First-principles data

## Sc3RhS6 (scandium rhodium sulfide) (R-3, No. 148)
r²SCAN shifted to the HSE06 gap results
refractive index n (λ → ∞): 3.17
ε_inf: 10.0
refractive index at 589 nm: 3.48
birefringence in the long-wavelength limit: 0.156
optical birefringence at 589 nm: 1.245
direct-transition absorption onset at α = 1 × 10⁴ cm⁻¹: 1.67 eV

## C36H42Cr (C2, No. 5)
r²SCAN+rVV10 shifted to the HSE06 gap results
refractive index n (λ → ∞): 1.82
ε_inf: 3.30
refractive index at 589 nm: 1.89
birefringence in the long-wavelength limit: 0.166
optical birefringence at 589 nm: 0.226
reciprocal dispersive power: 12

## HgInAlTe4 (mercury indium aluminum telluride) (I-4, No. 82)
r²SCAN+rVV10 shifted to the HSE06 gap results
refractive index n (λ → ∞): 2.98
ε_inf: 8.86
refractive index at 589 nm: 3.59
birefringence in the long-wavelength limit: 0.090
optical birefringence at 589 nm: 0.150
direct-transition absorption onset at α = 1 × 10⁴ cm⁻¹: 1.83 eV

## C10H13NOS (P-1, No. 2)
r²SCAN+rVV10 shifted to the HSE06 gap results
refractive index n (λ → ∞): 1.80
ε_inf: 3.23
refractive index at 589 nm: 1.86
birefringence in the long-wavelength limit: 0.466
optical birefringence at 589 nm: 0.564
reciprocal dispersive power: 16

## Ca4NpN5 (calcium neptunium nitride) (I4/m, No. 87)
r²SCAN shifted to the HSE06 gap+SOC results
refractive index n (λ → ∞): 2.49
ε_inf: 6.19
refractive index at 589 nm: 2.72
birefringence in the long-wavelength limit: 0.066
optical birefringence at 589 nm: 0.017
direct-transition absorption onset at α = 1 × 10⁴ cm⁻¹: 2.35 eV

## Rb2SrSn2S4 (rubidium strontium tin sulfide) (C2/m, No. 12)
r²SCAN+rVV10 shifted to the HSE06 gap results
refractive index n (λ → ∞): 2.54
ε_inf: 6.47
refractive index at 589 nm: 3.01
birefringence in the long-wavelength limit: 0.533
optical birefringence at 589 nm: 1.884
direct-transition absorption onset at α = 1 × 10⁴ cm⁻¹: 1.51 eV

## K3Cr11S18 (potassium chromium sulfide) (C2/m, No. 12)
r²SCAN shifted to the HSE06 gap results
refractive index n (λ → ∞): 2.79
ε_inf: 7.77
refractive index at 589 nm: 3.18
birefringence in the long-wavelength limit: 0.150
optical birefringence at 589 nm: 0.223
direct-transition absorption onset at α = 1 × 10⁴ cm⁻¹: 2.44 eV

## Na5Hf2F13 (sodium hafnium fluoride) (C2/m, No. 12)
r²SCAN shifted to the HSE06 gap results
refractive index n (λ → ∞): 1.43
ε_inf: 2.04
refractive index at 589 nm: 1.44
birefringence in the long-wavelength limit: 0.009
optical birefringence at 589 nm: 0.010
reciprocal dispersive power: 95